{"formula": "monoclinic Cu5RhBr12", "sg": "C2/m, #12", "xc": "r²SCAN+U+rVV10", "distance to the convex hull [meV per atom]": 15, "Fermi-level density of states [per eV per atom]": 0.21, "band-structure Sommerfeld coefficient γ_band [mJ/(mol K²)]": 8.8, "calculated density [g/cm3]": 5.23}